Formula  Space group  Case  measured  Theory  Result
BiSn4S5  I4  -  -  r²SCAN+rVV10  energy above hull 131 meV/atom; cohesive energy 3.54 eV/atom; states at Fermi level 0.25 per eV per atom; unenhanced Sommerfeld coefficient 5.9 mJ/(mol K²); density 5.64 g/cm³; formation energy with spin-orbit coupling -0.348 eV/atom
YScO₃ (yttrium scandate)  R3c  -  -  GGA-PBEsol  lowest optical phonon at the zone centre (negative if imaginary) 166.7 cm⁻¹; mean linear thermal expansion coefficient at 300 K 6.121 10⁻⁶/K; thermal expansion coefficient across the c axis at 300 K 6.011 10⁻⁶/K; thermal expansion coefficient along the c axis at 300 K 6.339 10⁻⁶/K; mean Grüneisen parameter at 300 K 1.058; heat capacity at constant pressure at 300 K 99.45 J/(mol K)
Zr₂Ni₆Zn  P3̄m1  -  -  r²SCAN  energy above hull 92 meV/atom; cohesive energy 4.86 eV/atom; states at Fermi level 0.57 per eV per atom; unenhanced Sommerfeld coefficient 12.06 mJ/(mol K²); density 8.36 g/cm³
Lu₂FeAl₄Ge₂  I4/mmm  -  -  r²SCAN  energy above hull 0.0 meV/atom; cohesive energy 4.48 eV/atom; states at Fermi level 0.37 per eV per atom; unenhanced Sommerfeld coefficient 7.92 mJ/(mol K²); density 6.84 g/cm³
Y₂MoCoSi₂C  Cm  -  -  r²SCAN  energy above hull 52 meV/atom; cohesive energy 5.70 eV/atom; states at Fermi level 0.62 per eV per atom; unenhanced Sommerfeld coefficient 10.15 mJ/(mol K²); density 5.75 g/cm³
Ti₅VIr₆  Immm  -  -  r²SCAN  energy above hull 0.0 meV/atom; cohesive energy 6.82 eV/atom; states at Fermi level 0.42 per eV per atom; unenhanced Sommerfeld coefficient 11.9 mJ/(mol K²); density 13.55 g/cm³; formation energy with spin-orbit coupling -0.913 eV/atom
InIr₄Se₈  F4̄3m  -  -  r²SCAN  energy above hull 35 meV/atom; cohesive energy 4.34 eV/atom; states at Fermi level 0.64 per eV per atom; unenhanced Sommerfeld coefficient 19.6 mJ/(mol K²); density 8.38 g/cm³; formation energy with spin-orbit coupling -0.415 eV/atom
Sr4AuSb2  R-3m  -  -  r²SCAN+rVV10  energy above hull 78 meV/atom; cohesive energy 3.50 eV/atom; states at Fermi level 0.40 per eV per atom; unenhanced Sommerfeld coefficient 6.58 mJ/(mol K²); density 5.49 g/cm³; formation energy with spin-orbit coupling -1.039 eV/atom
VCr₃Pd₁₂  P4/mmm  -  -  r²SCAN  energy above hull 0.0 meV/atom; cohesive energy 4.22 eV/atom; states at Fermi level 1.13 per eV per atom; unenhanced Sommerfeld coefficient 42.7 mJ/(mol K²); density 10.46 g/cm³
K₂AgAlAs₂  Ibam  -  -  r²SCAN, harmonic  ratio of the lowest phonon gap's upper edge to its lower (1 if there is no gap) by r2SCAN 1.05; zero-point energy by r2SCAN 26.3 meV per atom; vibrational entropy at 298 K by r2SCAN 234.0 J/(mol K)
LiCaN  Pna21  element: Li  -  r²SCAN, harmonic, at constant volume  harmonic heat capacity at 298 K by r2SCAN 60.0 J/(mol K)
SrIrPdGaSn  P4/nmm  -  -  r²SCAN  energy above hull 75 meV/atom; cohesive energy 4.46 eV/atom; states at Fermi level 0.49 per eV per atom; unenhanced Sommerfeld coefficient 5.80 mJ/(mol K²); density 9.06 g/cm³; formation energy with spin-orbit coupling -0.623 eV/atom
ScMg₂TiCu₄  P4/mmm  -  -  r²SCAN  energy above hull 32 meV/atom; cohesive energy 3.61 eV/atom; states at Fermi level 0.65 per eV per atom; unenhanced Sommerfeld coefficient 12.24 mJ/(mol K²); density 5.41 g/cm³
TiNi₈Ga₃  P2/m  -  -  r²SCAN, harmonic  ratio of the lowest phonon gap's upper edge to its lower (1 if there is no gap) by r2SCAN 1; zero-point energy by r2SCAN 36.2 meV per atom; vibrational entropy at 298 K by r2SCAN 344 J/(mol K); harmonic heat capacity per volume at 298 K by r2SCAN 3.34 MJ/(m³·K)
Ca₂ZrTiSi₂O₁₀  P1̄  -  -  r²SCAN, quasi-harmonic to first order, at constant pressure, with the electrons' part, if any  heat capacity at constant pressure at 300 K by r2SCAN 283 J/(mol K)
AlSb  P42/mnm  -  AlSb (F-43m): heat capacity = 10.92 cal/(mol K) (273.15 K)  r²SCAN+rVV10  isochoric heat capacity (50 K) 15.6 J/(mol K); isochoric heat capacity (100 K) 28.0 J/(mol K); isochoric heat capacity (200 K) 41.0 J/(mol K); isochoric heat capacity (298 K) 45.4 J/(mol K); isochoric heat capacity (600 K) 48.8 J/(mol K); isochoric heat capacity (1000 K) 49.4 J/(mol K)
La2MgAg3Sn4  P-4m2  -  -  r²SCAN  energy above hull 21 meV/atom; cohesive energy 3.62 eV/atom; states at Fermi level 0.32 per eV per atom; unenhanced Sommerfeld coefficient 7.5 mJ/(mol K²); density 7.30 g/cm³; formation energy with spin-orbit coupling -0.495 eV/atom
Ni₂VGa  P4/mmm  -  -  r²SCAN  energy above hull 55 meV/atom; cohesive energy 4.47 eV/atom; states at Fermi level 0.48 per eV per atom; unenhanced Sommerfeld coefficient 4.56 mJ/(mol K²); density 8.21 g/cm³
LaCo2Al9  P6/mmm  -  -  r²SCAN  energy above hull 0.0 meV/atom; cohesive energy 4.23 eV/atom; states at Fermi level 0.30 per eV per atom; unenhanced Sommerfeld coefficient 8.4 mJ/(mol K²); density 4.06 g/cm³
Zr₆SiTe₂  Pnma  element: Te  -  a learned potential, harmonic, at constant volume, on a structure that the potential relaxed and DFT didn't  harmonic heat capacity at 298 K by a learned potential 210.6 J/(mol K)
Mo3Mn8Ir  P3m1  -  -  r²SCAN  energy above hull 164 meV/atom; cohesive energy 4.11 eV/atom; states at Fermi level 0.81 per eV per atom; unenhanced Sommerfeld coefficient 22.9 mJ/(mol K²); density 9.65 g/cm³; formation energy with spin-orbit coupling 0.041 eV/atom
Ir2CoZn  -  (100) film, about 9 Å thick  -  PBEsol+DMFT  electronic heat capacity coefficient γ 21.264 mJ/(mol K²)
Hf₂Ta₂NbC₅  I4/mmm  -  -  PBEsol+DMFT  electronic heat capacity coefficient γ 7.01 mJ/(mol K²)
YAlTeO₆  P3̄1c  -  -  r²SCAN  vibrational entropy (50 K) 6.3 J/(mol K); vibrational entropy (100 K) 28.8 J/(mol K); vibrational entropy (200 K) 85.5 J/(mol K); vibrational entropy (298 K) 140.4 J/(mol K); vibrational entropy (600 K) 269.1 J/(mol K); vibrational entropy (1000 K) 377.1 J/(mol K)